Calculated properties

| compound | symmetry | method | remark | mixing energy relative to BaCa₈As₆ and BaCa₈P₆ in the R3̄ structure [meV/atom] |
|---|---|---|---|---|
| As₂BaCa₈P₄ | #1 | optB88-vdW | doubtful: it includes the strain energy of another functional's geometry | 1.736 |